Computed values

| Formula | Space group | Functional | Electron effective mass [m_e] |
|---|---|---|---|
| TiCuNaS₃ | #62 | r2SCAN | 1.50 |